compound	space group	theory	result
monoclinic Y2MgMnO6	P2_1/c	r²SCAN+U	vibrational entropy S_vib at T = 50 K 6 J/(mol K); vibrational entropy S_vib at T = 100 K 32 J/(mol K); vibrational entropy S_vib at T = 200 K 103 J/(mol K); vibrational entropy S_vib at T = 298 K 169 J/(mol K); vibrational entropy S_vib at T = 600 K 318 J/(mol K); vibrational entropy S_vib at T = 1000 K 439 J/(mol K)
tetragonal Ni2RhPt	I4/mmm	DFT (r2SCAN)	E_hull 23 meV atom⁻¹; energy of cohesion 5.16 eV atom⁻¹; density of states at the Fermi level 1.17 per eV per atom; bare electronic specific heat coefficient γ 11.08 mJ/(mol K²); mass per unit volume 13.5 g/cm3; heat of formation with spin-orbit effects included -0.054 eV atom⁻¹